Task: estimate the r2SCAN result for GaCu2La2 (Immm, orthorhombic).
Answer: unit cell volume (Z = 2) 219.5 Å³

Q: What does PET-MAD-S 1.6 (machine-learned potential) give for CuZr2Mg (P4mm, tetragonal)?
A: The unit cell volume (Z = 1) is 79.03 Å³.

Q: What does HSE06 give for Fe6Co2MnNi (P4mm) (remark: doubtful: the cell isn't fully relaxed)?
A: The unit cell volume is 120.3 Å³ and the number of atoms in the cell is 10.

Task: estimate the SOGGA11 result for Ir2HfAl (Fm-3m, cubic).
Answer: unit cell volume (16 atoms) 254.5 Å³

Q: What does r2SCAN give for Li2RbPSeS3 (Cm)?
A: The unit cell volume is 374.2 Å³ and the number of formula units Z is 2.

Q: What does PET-OMat-S (machine-learned potential) give for PtY3Mg3Si2 (P-62m, hexagonal)?
A: The unit cell volume is 192.6 Å³ and the number of formula units Z is 1.

Q: What does r²SCAN+rVV10 give for nickel(II) telluride (NiTe) (P4/nmm, tetragonal)?
A: The unit cell volume is 83.04 Å³ and the number of formula units Z is 2.

Task: estimate the MACE-MPA-0 (machine-learned potential) result for RbO3Cl (P21/m, monoclinic).
Answer: unit cell volume 214.7 Å³ and number of atoms in the cell 10

Q: What does PBE give for GaIn5Sb6 (C2/m, monoclinic)?
A: The unit cell volume is 676.1 Å³ and the number of atoms in the cell is 24.

Task: estimate the PBEsol result for copper(II) bromide (CuBr2) (I-42d, tetragonal).
Answer: unit cell volume 302.7 Å³, number of atoms in the cell 12 and volume per atom 25.23 Å³

Q: What does PBEsol give for Al6Cu3ScHf2 (C2/m, monoclinic)?
A: The unit cell volume is 377.3 Å³ and the number of formula units Z is 2.

Q: What does PBE0 give for Zr7Sr2O16 (R-3, rhombohedral)?
A: The unit cell volume (hexagonal axes) is 948.8 Å³, the number of atoms in the cell is 75 and the volume per atom is 12.65 Å³.

Q: What does SevenNet-l3i5 (machine-learned potential) give for GaSc3O6 (P-3m1, trigonal)?
A: The unit cell volume is 122.9 Å³ and the number of formula units Z is 1.

Q: What does r²SCAN+rVV10 give for K4Au2SbAs (Amm2)?
A: The unit cell volume is 493.9 Å³ and the number of formula units Z is 2.

Task: estimate the HSE06 result for Pd2C (I4/mcm) (remark: doubtful).
Answer: unit cell volume 146.4 Å³ and number of atoms in the cell 12

Task: estimate the PBEsol result for Nb2Co2Cu (P4/mbm).
Answer: unit cell volume (Z = 2) 136.1 Å³ and volume per atom 13.61 Å³

Q: What does HSE06 give for V2Pd8NiRu (C2/m)?
A: The unit cell volume (Z = 2) is 333.8 Å³ and the volume per atom is 13.91 Å³.

Task: estimate the r²SCANh result for TiCa6O8 (Fm-3m, cubic).
Answer: unit cell volume 831.0 Å³ and number of atoms in the cell 60

Q: What does r2SCAN give for AuPt (R3m, rhombohedral)?
A: The unit cell volume (hexagonal axes) is 590.0 Å³, the number of atoms in the cell is 36 and the volume per atom is 16.39 Å³.

Task: estimate the PBE+D3 result for rhombohedral Sb (R-3m).
Answer: unit cell volume (hexagonal axes, 6 atoms) 188.5 Å³

Q: What does LDA give for BiSbSeTe2 (R3m, rhombohedral)?
A: The unit cell volume (hexagonal axes) is 456.3 Å³, the number of formula units Z is 3 and the volume per atom is 30.42 Å³.

Q: What does r2SCAN give for AgCd2InSe4 (I-42m)?
A: The unit cell volume is 455.5 Å³, the number of atoms in the cell is 16 and the volume per atom is 28.47 Å³.

Q: What does PET-OMat-S (machine-learned potential) give for NaHg2GaS4 (Fmm2)?
A: The unit cell volume is 813.1 Å³ and the number of formula units Z is 4.

Q: What does r2SCAN give for Nb4AlSnC2 (P-6m2)?
A: The unit cell volume is 121.6 Å³, the number of formula units Z is 1 and the volume per atom is 15.20 Å³.

Q: What does r2SCAN give for Lu4(Te4O10)(SO4)4 (P-1)?
A: The unit cell volume (38 atoms) is 552.9 Å³.

Task: estimate the HISS result for Ag2CoAl3 (P4/mmm).
Answer: unit cell volume (Z = 1) 87.95 Å³

Task: estimate the PET-MAD-S 1.6 (machine-learned potential) result for wurtzite beryllium oxide.
Answer: unit cell volume (4 atoms) 27.39 Å³

Task: estimate the r2SCAN result for Ba2BiSbO6 (R-3).
Answer: unit cell volume (hexagonal axes) 471.6 Å³ and number of atoms in the cell 30

Q: What does r2SCAN give for Ti3NiCu2S8 (R-3m, rhombohedral)?
A: The unit cell volume (hexagonal axes) is 736.7 Å³ and the number of atoms in the cell is 42.

Q: What does LDA give for CdTi2 (P63/mmc, hexagonal) (remark: doubtful)?
A: The unit cell volume (Z = 2) is 103.3 Å³.

Q: What does r2SCAN give for Bi2Hg2Ba (P4/nmm, tetragonal)?
A: The unit cell volume (Z = 2) is 335.3 Å³.

Task: estimate the SevenNet-l3i5 (machine-learned potential) result for LiNbO3-type zinc metatitanate (R3c, rhombohedral).
Answer: unit cell volume (hexagonal axes) 319.1 Å³ and number of formula units Z 6